First-principles data

compound	symmetry	theory	result
tetragonal O32PPt8ReS6	P-4, #81	HSE06	calculated band gap 2.04 eV
triclinic In5Sb3SnTe	P1, #1	HSE06 + SOC	electron effective mass 0.02 electron masses